Task: estimate the TM result for MgP2 (Cmce).
Answer: unit cell volume 658.1 Å³ and number of atoms in the cell 36

Task: estimate the PBEsol result for Y6As5S (C2/m, #12).
Answer: unit cell volume 556.6 Å³ and number of atoms in the cell 24

Q: What does r²SCAN+U give for LuTiO3 (Cc, #9)?
A: The unit cell volume is 239.8 Å³ and the number of atoms in the cell is 20.

Q: What does PBEsol give for cotunnite-type CaF2?
A: The unit cell volume is 146.0 Å³, the number of atoms in the cell is 12 and the volume per atom is 12.17 Å³.

Q: What does vdW-DF-cx give for TiNF (Pmmn)?
A: The unit cell volume is 71.04 Å³, the number of formula units Z is 2 and the volume per atom is 11.84 Å³.

Q: What does PBEsol give for Ni2In (Fd-3m, #227)?
A: The unit cell volume (24 atoms) is 322.4 Å³ and the volume per atom is 13.43 Å³.

Task: estimate the r2SCAN result for Os2TiAl (Fm-3m).
Answer: unit cell volume (Z = 4) 225.3 Å³

Task: estimate the PBE result for BaSr(O2)3 (Pm-3).
Answer: unit cell volume (8 atoms) 120.3 Å³ and volume per atom 15.04 Å³

Task: estimate the HSE06 result for Cr2Ag2SbS6 (C2/m, #12).
Answer: unit cell volume (22 atoms) 501.2 Å³

Q: What does PET-OMat-S (machine-learned potential) give for L12 TiCo3 (Pm-3m, #221)?
A: The unit cell volume (4 atoms) is 45.64 Å³.

Q: What does BLYP give for NaAgBr2 (P4/mmm, #123)?
A: The unit cell volume is 111.8 Å³ and the number of atoms in the cell is 4.

Q: What does PET-OMat-S (machine-learned potential) give for KNa3Cu2As2 (Pm)?
A: The unit cell volume is 185.7 Å³ and the number of atoms in the cell is 8.